First-principles data

When fcc cobalt monohydride is calculated with DFT-r2SCAN, the crystallographic density D_x is 7.42 g cm⁻³ and the cohesive energy per atom is 3.45 eV/atom.